Simulation summary

spinel Fe2MnO4 (Fd-3m, cubic) by HSE06, on the structure from r²SCAN+U, of the electrons alone, at long wavelengths => refractive index in HSE06 2.308, birefringence in HSE06 0.000; vs lab value: refractive index 2.3 (jacobsite, at 589 nm)